* CaY3Si8 in P-4m2: r2SCAN meta-GGA B0 82 GPa
* K2Sr(SeO4)2 in R-3m: r2SCAN+rVV10 B0 50 GPa
* ScOI in Pmmn: r2SCAN+D3(BJ) B0 37 GPa
* Hf3PN6 in Cmc2_1: r2SCAN meta-GGA B0 222 GPa
* POCl2F in P2_1/c: r2SCAN+rVV10 B0 10 GPa
* Mg4Co8Si16O39(CN)F9 in P1: r2SCAN+U+rVV10 B0 38 GPa
* Fr2TlInCl6 in Fm-3m: PBEsol+D3(BJ)-ATM+SOC B0 25 GPa
* Cu7S4 in Pnma: r2SCAN meta-GGA B0 90 GPa
* Ba2Sr3Al9 in R-3m: r2SCAN meta-GGA B0 42 GPa
* Ti3W3Si4 in Amm2: GGA-PBEsol B0 211 GPa
* La3CuSnSe7 in P63: r2SCAN+rVV10 B0 55 GPa
* Rh2ZnGa in Fm-3m: r2SCAN meta-GGA B0 209 GPa